Simulation summary

GdSi [Pnma] was studied in r2SCAN, where its cell volume (Z = 4) equals 178.1 Å³.
Within SevenNet-0 (machine-learned potential), LiAgO [#111] is found to have a cell volume V of 184.5 Å³, a number of atoms in the cell of 12 and a volume per atom of 15.38 Å³.
Y2Fe [#12] was studied in r2SCAN, where its cell volume V equals 311.2 Å³, its number of formula units Z equals 4 and its volume per atom equals 25.93 Å³.
Cs2LiCoF6 [#166] was studied in r2SCAN, where its cell volume V (hexagonal axes) equals 947.1 Å³, its number of atoms in the cell equals 60 and its volume per atom equals 15.78 Å³.
Within r2SCAN, Cs3Sb7 [#186] is found to have a volume of the unit cell of 1362 Å³ and a number of formula units Z of 2.
Within r2SCAN, MgBe2P2 [#164] is found to have a unit cell volume of 71.25 Å³, a number of atoms in the cell of 5 and a volume per atom of 14.25 Å³.
Within r2SCAN, SbB5O8F2 [#36] is found to have a volume of the conventional unit cell (64 atoms) of 668.8 Å³ and a volume per atom of 10.45 Å³.
GeTe2 [#154] was studied in MACE-MPA-0 (machine-learned potential), where its volume of the conventional unit cell (Z = 3) equals 295.3 Å³ and its volume per atom equals 32.81 Å³.
Within r2SCAN, B4SbAsP2 [#6] is found to have a unit cell volume (16 atoms) of 217.9 Å³.
BaMg2ZnGa [#107] was studied in PET-MAD-S 1.6 (machine-learned potential), where its cell volume V (Z = 2) equals 258.8 Å³.
ordered Mg0.5Hg0.5Se [#186] was studied in LDA, where its cell volume V (8 atoms) equals 216.2 Å³ and its volume per atom equals 27.03 Å³.
Within HSE06, Ba2LaSbO6 [#148] is found to have a unit-cell volume (hexagonal axes) of 481.2 Å³, a number of formula units Z of 3 and a volume per atom of 16.04 Å³.
Within PBE, LiBa3Ru2O9 [#194] (remark: not the ground state) is found to have a volume of the conventional unit cell of 421.3 Å³ and a number of atoms in the cell of 30.
Hf2Sn2S3Te3Se2 [Pm] was studied in PBE+D3(BJ), where its conventional cell volume equals 319.6 Å³ and its number of formula units Z equals 1.
Within BLYP, orthorhombic CrAs is found to have a cell volume V (8 atoms) of 138.6 Å³.
Within SevenNet-0 (machine-learned potential), Mg4NSbBr2 [#119] is found to have a cell volume V (Z = 2) of 355.3 Å³.